Formula; Symmetry; Case; Theory; Result
antiperovskite Mn4N; Pm-3m; +0.5% uniaxial strain along [001]; r2SCAN; lowest optical phonon frequency at Γ (imaginary shown as negative) 188.2 1/cm
PdHgF6; R-3; -; PBEsol; "lowest optical phonon frequency at Γ (imaginary shown as negative) 101.7 1/cm; average ε∞ 4.239; zero-frequency electronic refractive index (directional average) 2.059; Δn (ne − no) 0.098"
Fe3Pt2PdNi6; Pmm2; -; EAM (force field); lowest optical phonon frequency at Γ (imaginary shown as negative) 78.62 1/cm
Al2In2N7Sc3; R-3m; +1% (0001) biaxial strain; PET-OMat-S (machine-learned potential); lowest optical phonon frequency at Γ (imaginary shown as negative) 70.43 1/cm
barium triselenide; P-421m; -; PBEsol; lowest optical phonon frequency at Γ (imaginary shown as negative) 59.39 1/cm
CrNiIrPt; Pmmm; -; PBEsol; lowest optical phonon frequency at Γ (imaginary shown as negative) 101.9 1/cm
As4BaMg2Sr3; Cm; -0.75% uniaxial deformation along [001]; PBEsol; lowest optical phonon frequency at Γ (imaginary shown as negative) 68.35 1/cm
AlPt4Ti; Cmmm; -; PET-MAD-S 1.6 (machine-learned potential); lowest optical phonon frequency at Γ (imaginary shown as negative) 66.66 1/cm